Calculated properties

1. amorphous Ga0.8Sn0.12Si0.08O1.6: r²SCAN with HSE06's shift (remark: a learned potential made the glass) refractive index at 633 nm 1.878
2. WCaON2 (space group Pmc2_1), (010) facet, outermost layer O, subsurface Ca: DFT-r2SCAN direction-averaged surface stress (tensile positive) 1.4 N/m
3. cubic Si(111) on trigonal Pr2O3(0001): r²SCAN+rVV10 shortest interatomic distance across the interface 1.70 Å
4. In3AgY3Ge2 (space group P-62m): DFT-r2SCAN interband contribution to ε2 at 0.5 eV 30, interband contribution to ε2 at 0.75 eV 51, interband contribution to ε2 at 1 eV 38, interband contribution to ε2 at 1.25 eV 34, interband contribution to ε2 at 1.5 eV 27, interband contribution to ε2 at 2 eV 23
5. C2H3ClCuN (space group Pnma), missing hydrogen atom, Wyckoff position 4c at (0.2, 0.25, 0.43), chemical potentials set by the host's decomposition phases: r²SCAN+rVV10 with HSE06 band edges (remark: further charges may be stable; The perfect crystal gains by a distortion that a defect or a carrier set off in another calculation, so it is probably unstable at 0 K, and these numbers are for the undistorted form) defect formation enthalpy with the Fermi energy at midgap -0.07 eV
6. Rb2U3TaO12 (space group C2/m): r²SCAN+U shifted to the HSE06 gap direct optical absorption onset E_onset at 1 μm⁻¹ 2.89 eV, theoretical energy difference ΔE (absorption onset minus band gap) 0.03 eV, direct optical absorption onset E_onset at 10 μm⁻¹ 4.42 eV, absorption coefficient at 589 nm from direct transitions 0.00 per μm, ideal solar cell efficiency η (thickness L = 0.5 μm, direct absorption) 1.2 %
7. Li6B4O9 (space group P21/c): DFT-r2SCAN energy above the convex hull 8 meV atom⁻¹, atomisation energy per atom 5.65 eV atom⁻¹, volumetric mass density 2.16 g/cm³
8. BaPtZn (space group P4/nmm): DFT-r2SCAN volumetric mass density 8.74 g/cm³, atomisation energy per atom 3.76 eV atom⁻¹, density of states at the Fermi level 0.282 per eV per atom
9. AuAgC4P4 (space group P2/c): DFT-PBEsol mean atomic volume 23 Å³ per atom
10. U3CdRb4O12 (space group Im-3m): r²SCAN shifted to the HSE06 gap direct optical absorption onset E_onset at 10 μm⁻¹ 4.37 eV, absorption coefficient at 589 nm from direct transitions 0.00 per μm, ideal solar cell efficiency η (thickness L = 0.5 μm, direct absorption) 0.0 %
11. K3Ce2YO6 (space group C2/m): r²SCAN+U m*_DOS (electrons) 1.5 m_e, NC (300 K) 4.7e+19 cm⁻³, separation between the lowest conduction band and the next one of the same spin 0.51 eV, m*_DOS,h 33 m_e, effective density of states at the valence band edge at 300 K 4.8e+21 cm⁻³, valence-band separation Ev1 − Ev2 within the VBM spin channel 2.97 eV
12. AuCuPd3 (space group C2/c): DFT-r2SCAN average QTAIM charge of Pd -0.04 e, average QTAIM charge of Cu 0.35 e, average QTAIM charge of Au -0.22 e